First-principles data

LaMg4Rh in Pmma
functional: r2SCAN
E_above_hull: 0.0 meV/atom
crystal binding energy relative to isolated atoms: 3.04 eV per atom
total density of states (TDOS) at EF: 0.54 per eV per atom
bare Sommerfeld coefficient: 7.62 mJ/(mol K²)
mass per unit volume: 4.02 g/cc